First-principles data

| formula | symmetry | case | functional | maximum distance from Pb to its first-shell neighbors [Å] |
|---|---|---|---|---|
| CsNaMgPb | Ama2, No. 40 | +1.5% [001] uniaxial strain | DFT-r2SCAN | 2.832 |